## Mn5 P3 (I4/mcm)
r²SCAN results
unit cell volume: 394.4 Å³
number of formula units Z: 4

## Cr3 Si1 (Pm-3n)
HSE06+D3 results
unit-cell volume (Z = 2): 110.0 Å³

## Ca4SnGeS6 (C2/m)
SevenNet-l3i5 (machine-learned potential) results
conventional cell volume: 560.5 Å³
number of atoms in the cell: 24

## CuAu-ordered In0.5Ga0.5P
PET-OMat-S (machine-learned potential) results
cell volume (4 atoms): 94.22 Å³
volume per atom: 23.55 Å³